DFT results

Compound  Symmetry  System  Theory  Remark  Result
orthorhombic TlAlO3  Pnma  -  r2SCAN  -  bulk modulus K 201 GPa
Co4Pt5Ni  P2/m  -  EAM (force field)  -  wavenumber of the lowest-lying optical phonon at the Brillouin zone centre (negative if imaginary) 47.33 cm^-1
monoclinic Nb3Mo2C  P21/m  -  r2SCAN  -  ΔH_f -0.29 eV atom⁻¹
MgPd5Te  P4/mmm  -  HSE06  -  theoretical VBM–CBM gap 0.00 eV
tetragonal MgHgSi2P4  I-4  S in an interstitial position  r²SCAN, against HSE06's band edges  -  position of the defect's donor level below E_CBM 1.78 eV; depth of the defect's deepest level from the nearer band edge 0.42 eV
orthorhombic ScIn2S4  Imma  +3% shear strain between [100] and [001]  PBEsol  -  density of electronic states g(E) within roughly 0.4 eV on either side of the Fermi level 0.396 states/eV per atom; total energy per atom referenced to zero strain 1.620 meV atom⁻¹; shear stress τ 0.760 GPa
cubic YZn4Ag  F-43m  -  PET-OMat-S (machine-learned potential)  -  wavenumber of the lowest-lying optical phonon at the Brillouin zone centre (negative if imaginary) 56.62 cm^-1
monoclinic Ca6Ni5O15  P21  -  r²SCAN+U and HSE06  signs depend on the cell's orientation  piezoelectric charge coefficient d34 -0.9 pC/N; piezoelectric charge coefficient d36 0.1 pC/N
monoclinic Ga2Te5  Cc  -  r²SCAN+rVV10  -  conduction-band effective mass along a 0.16 m0; electron effective mass m_e* along the b direction 1.1 m0; electron effective mass along c 1.3 m0
Sr2YbNbO6  P21/c  -  PBE  -  ΔH_f -2.94 eV atom⁻¹
monoclinic Sr2AcTaO6  P21/c  -  r2SCAN  -  number of electrons in occupied 2p states per O atom 5.0; centre of gravity of the occupied O 2p states with respect to the top of the valence band -1.65 eV
Pmmn Ag3Sn(001) on C2/c Bi2Ti4O11(100)  -  -  r²SCAN+rVV10  -  shortest nearest-neighbour distance across the interface 2.17 Å; dipole-induced potential shift at the interface 0.38 eV